Simulation summary

PET-OMat-S (machine-learned potential) gives Ga4PNSb2 in Amm2 a unit cell volume of 358.9 Å³, a number of formula units Z of 2 and a volume per atom of 22.43 Å³.

r2SCAN meta-GGA predicts that Ru2PtCuAl2 in Cmmm has a unit cell volume of 159.2 Å³ and a number of atoms in the cell of 12.

r2SCAN meta-GGA gives Pr<sub>6</sub>Fe<sub>13</sub>Au in #140 a unit cell volume of 1526 Å³ and a number of formula units Z of 4.

r2SCAN meta-GGA gives Rh<sub>7</sub>Au<sub>5</sub>Be<sub>10</sub> in #38 a unit cell volume of 514.8 Å³, a number of atoms in the cell of 44 and a volume per atom of 11.70 Å³.

r2SCAN+rVV10 gives C<sub>12</sub>H<sub>20</sub>BPSi in #4 a unit cell volume (70 atoms) of 625.8 Å³.

PET-OMat-S (machine-learned potential) predicts that Ta<sub>2</sub>SiP in #99 has a unit cell volume (Z = 1) of 62.91 Å³.

r2SCAN+U gives ZnCr<sub>2</sub>GeO<sub>6</sub> in #146 a unit cell volume (hexagonal axes, 30 atoms) of 294.3 Å³.

PET-MAD-S 1.6 (machine-learned potential) predicts that Al<sub>3</sub>GaN<sub>3</sub>P in #8 has a unit cell volume (Z = 2) of 203.9 Å³.

DFT (PBE) gives ordered Sn<sub>0.5</sub>Si<sub>0.5</sub>O<sub>2</sub> in #9 a unit cell volume of 516.0 Å³ and a number of atoms in the cell of 24.

r2SCAN meta-GGA predicts that NbAs2 in C2/m has a unit cell volume of 218.6 Å³, a number of atoms in the cell of 12 and a volume per atom of 18.22 Å³.

DFT-LDA predicts that Ir4In3Pb3 in P2/m has a unit cell volume of 202.7 Å³ and a number of atoms in the cell of 10.

r2SCAN meta-GGA predicts that TlBF<sub>4</sub> in #62 has a unit cell volume (24 atoms) of 369.1 Å³ and a volume per atom of 15.38 Å³.

r2SCAN+rVV10 gives SnGeS<sub>3</sub> in #162 a unit cell volume of 229.5 Å³ and a number of atoms in the cell of 10.

HSE06 hybrid DFT gives W<sub>3</sub>Rh<sub>5</sub> in #38 a unit cell volume of 226.4 Å³ and a number of formula units Z of 2.

r2SCAN meta-GGA gives Pd<sub>2</sub>Ni<sub>2</sub>GeTa in #99 a unit cell volume (6 atoms) of 86.21 Å³.

HSE06+D3 predicts that Ga<sub>2</sub>BiAs in #122 has a unit cell volume (Z = 4) of 413.1 Å³.

r2SCAN+U predicts that MnHf(AsO<sub>4</sub>)<sub>2</sub> in #119 has a unit cell volume (24 atoms) of 280.6 Å³.

r2SCAN meta-GGA predicts that Nb<sub>2</sub>MoAl<sub>2</sub> in #2 has a unit cell volume of 82.06 Å³ and a number of atoms in the cell of 5.

DFT-LDA predicts that Cd3HgS3Te in Cm has a unit cell volume of 410.3 Å³ and a number of formula units Z of 2.

r2SCAN meta-GGA gives Hf<sub>2</sub>WRu<sub>5</sub>B<sub>2</sub> in #127 a unit cell volume of 269.8 Å³ and a number of atoms in the cell of 20.

DFT (PBEsol) gives LuNbS4 in C2/c a unit cell volume (Z = 4) of 483.9 Å³.

r2SCAN+rVV10 gives K<sub>2</sub>BiSbS<sub>4</sub> in #10 a unit cell volume (Z = 1) of 209.9 Å³ and a volume per atom of 26.24 Å³.

DFT (PBEsol) gives YScAlN3 in Imm2 a unit cell volume of 137.3 Å³ and a number of formula units Z of 2.

DFT (PBE) predicts that CdHgS<sub>2</sub> in #156 has a unit cell volume of 105.9 Å³ and a number of formula units Z of 1.